{"formula": "Cs2RbTlF4", "sg": "P2/m", "xc": "DFT-r2SCAN", "formation enthalpy [eV per atom]": -2.59}
{"formula": "LiB13C2", "sg": "Imma", "case": "interstitial H (H(i))", "xc": "DD-RSH-CAM", "(1+/1-) transition level above the valence band [eV]": 1.39, "(1+/1-) transition level below the conduction band [eV]": 2.24}
{"formula": "Ti2Sn", "sg": "P6_3/mmc", "xc": "DFT (LDA)", "lowest zone-center optical phonon frequency (negative if imaginary) [cm-1]": 75.19}
{"formula": "Sr2Cu(OH)6", "sg": "P21/c", "xc": "DFT-HSE06", "theoretical energy gap [eV]": 4.39}
{"formula": "BeCdHgSe3", "sg": "P3m1", "xc": "ωB97X", "theoretical energy gap [eV]": 5.61}
{"formula": "SrAg4Bi", "sg": "F-43m", "xc": "DFT-r2SCAN", "formation enthalpy [eV per atom]": -0.25}
{"formula": "Ba3Ca2Au4", "sg": "C2/m", "xc": "DFT-r2SCAN", "stiffness coefficient c11 [GPa]": 25.0, "stiffness coefficient c12 [GPa]": 20.9, "stiffness coefficient c13 [GPa]": 17.1, "stiffness coefficient c22 [GPa]": 42.2, "stiffness coefficient c23 [GPa]": 25.7, "stiffness coefficient c33 [GPa]": 44.9}
{"formula": "NaSb", "sg": "P21/c", "case": "holes", "xc": "r2SCAN + spin-orbit coupling", "remark": "The undoped crystal's own electrons and holes change the coefficient by 10 μV/K or more up to 10¹⁸ per cm³ at 600 K and up to 10¹⁹ at 900 K, and the second set's often at heavier doping and lower temperature too. Those values, of which some even have their sign reversed, hang on the gap, and on giving electrons and holes the same relaxation time. r2SCAN usually makes a gap too narrow. HSE06 gives these bands a gap of 0.89 eV", "Seebeck coefficient at 600 K and a carrier concentration of 1e+18 cm⁻³ [μV K⁻¹]": 626, "Seebeck coefficient at 600 K and a carrier concentration of 1e+19 cm⁻³ [μV K⁻¹]": 473, "Seebeck coefficient at 600 K and a carrier concentration of 1e+20 cm⁻³ [μV K⁻¹]": 280, "Seebeck coefficient at 600 K and a carrier concentration of 1e+21 cm⁻³ [μV K⁻¹]": 103}
{"formula": "VMo2Te6", "sg": "C2/m", "xc": "r2SCAN+rVV10", "(ρλ)_max (worst transport axis) [×10⁻¹⁶ Ω m²]": 190}
{"formula": "TaAu3", "sg": "P-6m2", "xc": "BEEF-vdW", "cell volume per atom [Å³/atom]": 18.5}
{"formula": "Sr3CaRh", "sg": "C2/m", "xc": "DFT-r2SCAN", "Rh 4d orbital occupancy per atom": 9.1, "Rh 4d-band center vs. E_F (occupied states) [eV]": -1.75}
{"formula": "Sr4MnRuO8", "sg": "Cmmm", "xc": "r2SCAN+U", "remark": "has imaginary modes", "minimum phonon frequency (negative if imaginary) [cm-1]": -152, "high-frequency edge of the phonon DOS [cm-1]": 762}
{"formula": "NaCm(CO3)2", "sg": "Pmc2_1", "xc": "DFT-r2SCAN", "average net Bader charge per Na atom [e]": 0.90, "Bader partial charge averaged over Cm sites [e]": 2.27, "average net Bader charge per C atom [e]": 2.36, "average net Bader charge per O atom [e]": -1.31}
{"formula": "1T-niobium diselenide", "case": "+0.75% uniaxial strain along [1-100]", "xc": "rVV10", "density of states within about 0.2 eV of the Fermi energy [states/eV per atom]": 0.657, "average v_F [10⁵ m/s]": 4.205, "energy difference ΔE with respect to the unstrained lattice [meV/atom]": 0.398, "uniaxial stress (+ tensile, − compressive) [GPa]": 0.732}
{"formula": "Sn3GeO8", "sg": "R-3", "xc": "rigid-ion Morse (force field)", "cell volume per atom [Å³/atom]": 10.5}
{"formula": "CuAlHfS4", "sg": "Imma", "case": "electrons as charge carriers", "xc": "r2SCAN + spin-orbit coupling", "remark": "The undoped crystal's own electrons and holes change the coefficient by 10 μV/K or more up to 10¹⁸ per cm³ at 600 K and up to 10¹⁹ at 900 K, and the second set's often at heavier doping and lower temperature too. Those values hang on the gap, and on giving electrons and holes the same relaxation time. r2SCAN usually makes a gap too narrow. HSE06 gives these bands a gap of 1.08 eV", "(S²σ/τ)_max at T = 300 K [×10¹⁰ W/(m K² s)]": 3.2, "(S²σ/τ)_max at T = 600 K [×10¹⁰ W/(m K² s)]": 9.7, "(S²σ/τ)_max at T = 900 K [×10¹⁰ W/(m K² s)]": 19}